r2SCAN with spin-orbit coupling run on ordered Cd₀.₈Zn₀.₂S (space group R3m, rhombohedral) finished: electronic band gap E_g at the r²SCAN+SOC level = 1.68 eV